Calculated properties

compound	space group	method	remark	net moment m per formula unit [μ_B]
LaTa7O19	P-6c2	r2SCAN	-	0.00
Cs4FeO3	P-1	r2SCAN	other calculations of this phase find no net moment	4.0
AgIn3P2Te2	P-4m2	r2SCAN+rVV10	-	0.00
SrZnPF	P4/nmm	r2SCAN	-	0.00
Mn4Hg2SeTe5	Cm	HSE06	another spin order may be lower	20.00
Mg9Rh6Pt4Al2	I4/mmm	r2SCAN	-	0.00
Re3Se2Te4	P-6m2	HSE12	another spin order may be lower	2.06
MnNi2Al5	I4/mmm	SCAN	-	2.61
Cu2NbCl7	P1	r2SCAN+D4	-	0.00
ZrTi3N4	Pm-3m	r2SCAN	-	0.00
Cs2InGaBr6	Fm-3m	r2SCAN	-	0.00
TiMoFe4	F-43m	r2SCAN	-	9.44
SbSF	Cmc2_1	r2SCAN+D4	-	0.00
NaLi3GeO4	I4/m	r2SCAN	-	0.00
Ti2Si	I4/mcm	PBEsol	-	0.00
Ag4IBr4Cl	Cm	r2SCAN	-	0.00
W4VN5	I4/m	LDA	another spin order may be lower	2.04
NaBiO2	C2/c	HSE06	-	0.00
HfTi5O12	Cmmm	HSE06	-	0.00
Cr2TiO6	P4_2/mnm	r2SCAN+U	-	4.00
YbCu4Ga8	I4/mmm	r2SCAN	-	0.00
Np2AsP	P4/mmm	LDA (VWN)	another spin order may be lower	7.55
MgZnSe2	P-4m2	r2SCAN+rVV10	-	0.00
CaNiScO4	P2_1	r2SCAN+U	-	0.00